DFT results

With r2SCAN meta-GGA, we obtain for NiRh2Sn4 in R-3m a reflectance (450 nm) of 52 %, a reflectance (550 nm) of 51 %, a reflectance (633 nm) of 50 % and a reflectance (650 nm) of 50 %.
Calculations on tetragonal La₂Ni₃RuGe₄ in P4̄m2, no. 115 with r2SCAN meta-GGA yield a reflectance (450 nm) of 42 %, a reflectance (550 nm) of 50 %, a reflectance (633 nm) of 53 % and a reflectance (650 nm) of 52 %.
With r2SCAN meta-GGA, we obtain for hexagonal NiAuS₂ in P6₃/mmc, no. 194 a reflectance (450 nm) of 38 %, a reflectance (550 nm) of 43 %, a reflectance (633 nm) of 34 % and a reflectance (650 nm) of 34 %.
Calculations on orthorhombic Ni₂AlSi₃ in C222₁, no. 20 with r2SCAN meta-GGA yield a reflectance (450 nm) of 49 %, a reflectance (550 nm) of 48 %, a reflectance (633 nm) of 44 % and a reflectance (650 nm) of 44 %.
With r2SCAN meta-GGA, we obtain for HfPd2Au4 in C2/m a reflectance (450 nm) of 57 %, a reflectance (550 nm) of 55 %, a reflectance (633 nm) of 59 % and a reflectance (650 nm) of 59 %.
With r2SCAN meta-GGA, we obtain for tetragonal BaZnGa₃ in I4mm, no. 107 a reflectance (450 nm) of 54 %, a reflectance (550 nm) of 55 %, a reflectance (633 nm) of 59 % and a reflectance (650 nm) of 59 %.
Calculations on TiCuZn in P4/nmm with r2SCAN meta-GGA yield a reflectance (450 nm) of 60 %, a reflectance (550 nm) of 67 %, a reflectance (633 nm) of 66 % and a reflectance (650 nm) of 65 %.
Calculations on monoclinic ZrPd₆Pt₂ in C2/m, no. 12 with r2SCAN meta-GGA yield a reflectance (450 nm) of 57 %, a reflectance (550 nm) of 61 %, a reflectance (633 nm) of 65 % and a reflectance (650 nm) of 66 %.
Calculations on tetragonal Fe₇Ir in P4/mmm, no. 123 with r2SCAN meta-GGA yield a reflectance (450 nm) of 50 %, a reflectance (550 nm) of 55 %, a reflectance (633 nm) of 57 % and a reflectance (650 nm) of 57 %.
Calculations on hexagonal Ta₂VB₆ in P6/mmm, no. 191 with r2SCAN meta-GGA yield a reflectance (450 nm) of 50 %, a reflectance (550 nm) of 58 %, a reflectance (633 nm) of 63 % and a reflectance (650 nm) of 63 %.
With r2SCAN meta-GGA, we obtain for orthorhombic TiSn₂ in Fddd, no. 70 a reflectance (450 nm) of 48 %, a reflectance (550 nm) of 52 %, a reflectance (633 nm) of 53 % and a reflectance (650 nm) of 54 %.
Calculations on Nb6VAl in Cmmm with r2SCAN meta-GGA yield a reflectance (450 nm) of 54 %, a reflectance (550 nm) of 60 %, a reflectance (633 nm) of 64 % and a reflectance (650 nm) of 64 %.
With r2SCAN meta-GGA, we obtain for orthorhombic Ag₄AuGa in Amm2, no. 38 a reflectance (450 nm) of 75 %, a reflectance (550 nm) of 81 %, a reflectance (633 nm) of 83 % and a reflectance (650 nm) of 84 %.
Calculations on cubic BaRh₄Bi₁₂ in Im3̄, no. 204 with r2SCAN+rVV10 yield a reflectance (450 nm) of 59 %, a reflectance (550 nm) of 62 %, a reflectance (633 nm) of 62 % and a reflectance (650 nm) of 61 %.
With r2SCAN meta-GGA, we obtain for monoclinic InSn₄Bi in C2/m, no. 12 a reflectance (450 nm) of 81 %, a reflectance (550 nm) of 83 %, a reflectance (633 nm) of 83 % and a reflectance (650 nm) of 83 %.
With r2SCAN+rVV10, we obtain for tetragonal Zr₂SiAsTe₂ in P4̄m2, no. 115 a reflectance (450 nm) of 45 %, a reflectance (550 nm) of 42 %, a reflectance (633 nm) of 42 % and a reflectance (650 nm) of 42 %.
With r2SCAN+rVV10, we obtain for monoclinic Ag₂SnSe₂ in C2/c, no. 15 a reflectance (450 nm) of 46 %, a reflectance (550 nm) of 52 %, a reflectance (633 nm) of 54 % and a reflectance (650 nm) of 53 %.
With r2SCAN meta-GGA, we obtain for orthorhombic Rh₅PdGa₆ in Immm, no. 71 a reflectance (450 nm) of 44 %, a reflectance (550 nm) of 43 %, a reflectance (633 nm) of 45 % and a reflectance (650 nm) of 46 %.
Calculations on orthorhombic YAg₂Sn in Pmmn, no. 59 with r2SCAN meta-GGA yield a reflectance (450 nm) of 51 %, a reflectance (550 nm) of 54 %, a reflectance (633 nm) of 55 % and a reflectance (650 nm) of 55 %.
Calculations on trigonal V₄CP₂N in P3̄m1, no. 164 with r2SCAN meta-GGA yield a reflectance (450 nm) of 50 %, a reflectance (550 nm) of 55 %, a reflectance (633 nm) of 53 % and a reflectance (650 nm) of 54 %.
With r2SCAN meta-GGA, we obtain for rhombohedral YbMo₆S₈ in R3̄, no. 148 a reflectance (450 nm) of 39 %, a reflectance (550 nm) of 47 %, a reflectance (633 nm) of 44 % and a reflectance (650 nm) of 43 %.
Calculations on tetragonal V₂CuAl in P4/mmm, no. 123 with r2SCAN meta-GGA yield a reflectance (450 nm) of 56 %, a reflectance (550 nm) of 55 %, a reflectance (633 nm) of 51 % and a reflectance (650 nm) of 50 %.
Calculations on TiTaMn4 in F-43m with r2SCAN meta-GGA yield a reflectance (450 nm) of 59 %, a reflectance (550 nm) of 59 %, a reflectance (633 nm) of 59 % and a reflectance (650 nm) of 59 %.
With r2SCAN meta-GGA, we obtain for MgTaPd14 in P4/mmm a reflectance (450 nm) of 63 %, a reflectance (550 nm) of 64 %, a reflectance (633 nm) of 67 % and a reflectance (650 nm) of 66 %.
With r2SCAN meta-GGA, we obtain for Ti5MoIr6 in Immm a reflectance (450 nm) of 58 %, a reflectance (550 nm) of 59 %, a reflectance (633 nm) of 59 % and a reflectance (650 nm) of 59 %.
With r2SCAN meta-GGA, we obtain for Mg2CoB6 in Pbam a reflectance (450 nm) of 40 %, a reflectance (550 nm) of 42 %, a reflectance (633 nm) of 41 % and a reflectance (650 nm) of 41 %.
With r2SCAN meta-GGA, we obtain for MgNbZn6 in P4/mmm a reflectance (450 nm) of 56 %, a reflectance (550 nm) of 56 %, a reflectance (633 nm) of 58 % and a reflectance (650 nm) of 57 %.
With r2SCAN meta-GGA, we obtain for La3Pd2Ag3 in Cmcm a reflectance (450 nm) of 42 %, a reflectance (550 nm) of 50 %, a reflectance (633 nm) of 51 % and a reflectance (650 nm) of 51 %.
Calculations on SrRh2Ga2 in I4/mmm with r2SCAN meta-GGA yield a reflectance (450 nm) of 51 %, a reflectance (550 nm) of 49 %, a reflectance (633 nm) of 60 % and a reflectance (650 nm) of 62 %.
With r2SCAN meta-GGA, we obtain for Mo2Ga2Al7 in C2/m a reflectance (450 nm) of 50 %, a reflectance (550 nm) of 51 %, a reflectance (633 nm) of 48 % and a reflectance (650 nm) of 49 %.
Calculations on monoclinic Ba₂InSn₃ in Cm, no. 8 with r2SCAN meta-GGA yield a reflectance (450 nm) of 47 %, a reflectance (550 nm) of 45 %, a reflectance (633 nm) of 42 % and a reflectance (650 nm) of 43 %.
With r2SCAN meta-GGA, we obtain for orthorhombic ZrPd₅Au₂ in Pbam, no. 55 a reflectance (450 nm) of 56 %, a reflectance (550 nm) of 56 %, a reflectance (633 nm) of 60 % and a reflectance (650 nm) of 61 %.